Within r2SCAN, NiIrCu2 in C2/m is found to have a width of hyperbolic range of 0.00 eV and a mean interband ε2 from 800 to 2500 nm of 61.

Mo3WSe4S4 in Cm was studied in HSE06+D3(BJ) (remark: doubtful: it includes the strain energy of another functional's geometry), where its energy of mixing from Mo3WS8 and Mo3WSe8 in the Imm2 structure equals 0.753 meV/atom.

Ti3TaC4 in P4/mmm was studied in r2SCAN, where its shear modulus equals 216 GPa and its Young's modulus equals 517 GPa.

C on O's site in monoclinic Y2O3 in C2/m (site 2a at 0 0 0) was studied in HSE06, where its transition level above valence band (+4/+3) equals 2.32 eV, its transition level below conduction band (+4/+3) equals 3.28 eV, its transition level above valence band (0/-1) equals 2.90 eV, its transition level below conduction band (0/-1) equals 2.71 eV, its transition level above valence band (-1/-2) equals 3.56 eV and its transition level below conduction band (-1/-2) equals 2.05 eV.